Simulation summary

formula; space group; system; functional; result
monoclinic HgCsF6; #12; -; DFT (r2SCAN); average electron effective mass 13.00 m_e
Mg14CdZnO16; P4/mmm; (100) surface; DFT (r2SCAN); surface formation energy 0.92 J m⁻²
monoclinic AlBi2S4I; #12; (001) biaxial strain, ε = +2%; DFT (PBEsol); volume 26.0 Å³ per atom
film of rhombohedral nickel bromide (0001) on tetragonal hafnium oxide (101); -; -; r2SCAN+rVV10; "work of separation 0.38 J m⁻²; minimum atom–atom distance between film and substrate 3.33 Å; potential step due to the interface dipole -0.50 eV"
tetragonal Al2ZnAu7; #139; -; DFT (r2SCAN); "absorption cross section per particle volume (C_abs/V) for a small sphere immersed in water, 400 to 700 nm 20 μm²/μm³; absorption cross section per particle volume (C_abs/V) for a small sphere immersed in water, 700 to 1350 nm 1.3 μm²/μm³"
Ba3MgZn2; P4/mmm; -; DFT (r2SCAN); "reflectivity (450 nm) 59 %; reflectivity (550 nm) 58 %; reflectivity (633 nm) 53 %; reflectivity (650 nm) 52 %"
monoclinic CuBaN; #15; -; DFT (r2SCAN); "αs (opaque sample) 71 %; T_vis of a 10 nm film 51 %; width of the hyperbolic frequency range 0.00 eV; interband ε2 averaged over 800–2500 nm 3.2"
tetragonal Fe3Zr2Sc; #123; -; DFT (r2SCAN); "Sc 3d contribution to N(EF) in states per eV per Sc atom 0.44; Zr 4d contribution to N(EF) in states per eV per Zr atom 0.38; Fe 3d contribution to N(EF) in states per eV per Fe atom 1.47"
tetragonal RhCaSr2Ba; #123; -; DFT (r2SCAN); magnetic moment per atom 0.23 μB/atom
hexagonal SnMgLa; #194; -; DFT (r2SCAN); "5p orbital population per Sn atom (occupied states) 3.4; tin 5p band centre (filled states only, Fermi level at zero) -2.30 eV"
MnTaWO6; P42nm; -; r2SCAN+U; B0 196 GPa
skippenite (Bi2TeSe2); R-3m; at 600 K; r2SCAN+rVV10; "median MFP of heat-carrying phonons 11 nm; median vg (heat carriers) 1.4 km s⁻¹; median heat-carrier lifetime 7.7 ps"
monoclinic ScTm2Tl3Te6; #12; -; r2SCAN+rVV10 shifted to the HSE06 gap; "refractive index in the long-wavelength limit 3.05; high-frequency dielectric constant 9.32; index of refraction n for 589 nm light 3.59; static electronic birefringence 0.105; 589 nm birefringence 0.057; absorption threshold for vertical transitions at α = 1 μm⁻¹ 2.01 eV"
monoclinic HfScY2P4; #10; -; DFT (r2SCAN); "plasma energy ħω_p 4.25 eV; rms band velocity at the Fermi level 8.38 ×10⁵ m/s; ρ0λ product 23.0 ×10⁻¹⁶ Ω m²; minimum plasma frequency 4.19 eV; largest intraband plasma frequency 4.31 eV; product of resistivity and electron mean free path along the most favourable axis 22.6 ×10⁻¹⁶ Ω m²"
rhombohedral FeMn3Hf2; #166; +2% [0001] uniaxial strain; SevenNet-l3i5 (machine-learned potential); lowest Γ-point phonon frequency excluding acoustic modes (imaginary reported as negative) 98.57 1/cm
orthorhombic ZnZrSb2; #38; -; DFT (r2SCAN); "unscreened Drude ħω_p 5.03 eV; minimum unscreened ħω_p over polarizations 4.05 eV; position of the lowest plasmon resonance 16.24 eV; αs (opaque sample) 44 %; T_vis of a 10 nm film 22 %; width of the hyperbolic frequency range 0.00 eV"
cubic Al2Mg3Si3O12; #230; vacant Mg site; DD-RSH-CAM; "(2+/0) CTL above the VBM 1.80 eV; (2+/0) CTL below the CBM 7.44 eV; (0/-) CTL above the VBM 2.95 eV; (0/-) CTL below the CBM 6.29 eV; (-/2-) CTL above the VBM 3.00 eV; (-/2-) CTL below the CBM 6.25 eV"
rhombohedral Al4InNAs4; #160; -; DFT (PBEsol); "Hill-averaged shear modulus GH 38.10 GPa; Young's modulus E in the Hill approximation 98.21 GPa; elastic tensor component C11 135.4 GPa; elastic tensor component C12 50.87 GPa; elastic tensor component C13 43.02 GPa; elastic tensor component C33 154.0 GPa"
Bi3(TeO6)(BO3); P63; -; r2SCAN shifted to the HSE06 gap; "refractive index in the long-wavelength limit 2.14; high-frequency dielectric constant 4.59; index of refraction n for 589 nm light 2.21; static electronic birefringence 0.010; 589 nm birefringence 0.016; Abbe number (νd) 23"
WRu2Pt4; C2/m; -; DFT (r2SCAN); "lightness (L*) 86; color coordinate a* 1; CIELAB b* (+ yellow, − blue) 1; C* (CIELAB color) 1"
Ba2InV3O11; P21/c; -; DFT (r2SCAN); energy spacing of the two uppermost valence bands 0.00 eV
CdZn2S3; Cc; (010) surface; DFT (r2SCAN); surface formation energy 0.50 J m⁻²
tetragonal Co2SmGe2; #139; -; DFT (r2SCAN); "5d orbital population per Sm atom (occupied states) 2.3; samarium 5d band centre (filled states only, Fermi level at zero) -2.71 eV; 3d orbital population per Co atom (occupied states) 7.9; cobalt 3d band centre (filled states only, Fermi level at zero) -1.92 eV; 4s orbital population per Ge atom (occupied states) 1.4; germanium 4s band centre (filled states only, Fermi level at zero) -9.30 eV"
monoclinic RbOH·H2O; #14; -; DFT (r2SCAN); theoretical minimum direct energy gap 4.97 eV